orthorhombic CdCoF4 (Cmmm), AFM, alternating (001) planes
functional: PBEsol+U
remark: doubtful: it includes the strain energy of another functional's geometry
relative energy (reference: run with ferromagnetic initial moments): -4.48 meV per Co atom